Simulation summary

[GFN1-xTB (tight binding)] Sn2Si5Ge in P3m1: cell volume = 197.9 Å³, number of formula units Z = 1, volume per atom = 24.74 Å³
[MACE-MPA-0 (machine-learned potential)] Ba3In4O9 in R-3: cell volume (hexagonal axes) = 772.3 Å³, number of atoms in the cell = 48
[PET-OMAD-S (machine-learned potential)] LaGeSi in P63/mmc: cell volume = 132.0 Å³, number of atoms in the cell = 6
[r²SCAN] Zr3ZnO in Cmcm, No. 63: cell volume = 338.8 Å³, number of formula units Z = 4
[WC] ScGa2AlN4 in P3m1, No. 156: cell volume = 96.50 Å³, number of formula units Z = 1
[AM05] IrSiSe in P21/c, No. 14: cell volume (Z = 4) = 203.9 Å³
[PET-OMat-S (machine-learned potential)] PbGeSb2TeSe4 in Cm: cell volume = 545.6 Å³, number of formula units Z = 2
[N12] Zr2MgN in Cmcm, No. 63: cell volume (Z = 4) = 271.6 Å³
[PBE] Sr2HfTiO6 in Amm2, No. 38: cell volume = 269.9 Å³, number of formula units Z = 2, volume per atom = 13.50 Å³
[r²SCAN] cubic Ba2CaWO6: cell volume = 597.4 Å³, number of atoms in the cell = 40
[r²SCAN] PbZn3Te4 in R3m: cell volume (hexagonal axes, 24 atoms) = 777.0 Å³
[r²SCAN-L] CsLi2Br3 in P-4m2, No. 115: cell volume = 175.6 Å³, number of formula units Z = 1
[HSE06] RbMgTaO4 in P21/m, No. 11: cell volume = 218.4 Å³, number of formula units Z = 2
[PET-MAD-S 1.6 (machine-learned potential)] BaGa2Se4 in Cccm, No. 66: cell volume = 821.3 Å³, number of formula units Z = 4, volume per atom = 29.33 Å³
[r²SCAN+D3(BJ)] SbAs2P9 in P1, No. 1: cell volume = 239.9 Å³, number of atoms in the cell = 12
[PBEsol] Cs3Rb2AuSbP in R3m, No. 160: cell volume (hexagonal axes) = 916.8 Å³, number of formula units Z = 3
[r²SCAN] NiGe2O6 in Pnma: cell volume (36 atoms) = 334.4 Å³
[PBE] antiperovskite Sr3SbN in Pm-3m: cell volume (5 atoms) = 141.2 Å³
[PBEsol] TaNbPt3 in Cmcm, No. 63: cell volume = 314.5 Å³, number of atoms in the cell = 20
[PET-OMAD-S (machine-learned potential)] ordered InP0.5As0.5 in Ima2, No. 46: cell volume (32 atoms) = 856.9 Å³, volume per atom = 26.78 Å³
[MEAM (force field)] Mn2Fe5Co in P3m1, No. 156: cell volume = 94.29 Å³, number of formula units Z = 1, volume per atom = 11.79 Å³
[PET-OMat-S (machine-learned potential)] tetragonal CePdAl3: cell volume (10 atoms) = 197.9 Å³, volume per atom = 19.79 Å³
[r²SCAN] Ca4Al6O12(SO4) in I-4, No. 82: cell volume = 793.3 Å³, number of atoms in the cell = 54
[r²SCAN] Li2MgBi in F-43m, No. 216: cell volume (Z = 4) = 356.5 Å³
[r²SCAN] TaRu2Sb in P4/mmm, No. 123: cell volume (4 atoms) = 64.64 Å³
[rVV10] C18H22As2O4 in P-1, No. 2: cell volume = 457.3 Å³, number of atoms in the cell = 46
[PBEsol] ordered In0.125Ga0.875Sb in R3m, No. 160: cell volume (hexagonal axes) = 1406 Å³, number of atoms in the cell = 48, volume per atom = 29.29 Å³
[PET-OMAD-S (machine-learned potential)] InGa3Al2P6 in Pmm2, No. 25: cell volume = 252.6 Å³, number of atoms in the cell = 12, volume per atom = 21.05 Å³
[PET-OMat-S (machine-learned potential)] MgCoO2 in P3m1, No. 156 (remark: not the ground state): cell volume (4 atoms) = 49.02 Å³
[PET-OMat-S (machine-learned potential)] Rh4Co5 in I4/mmm: cell volume = 223.6 Å³, number of formula units Z = 2
[r²SCAN+SOC] Ta2PtCu3 in R-3m, No. 166: cell volume (hexagonal axes, Z = 3) = 254.2 Å³
[MACE-MPA-0 (machine-learned potential)] ordered Na0.5Li0.5BiO3 in Cmmm, No. 65: cell volume = 274.3 Å³, number of atoms in the cell = 20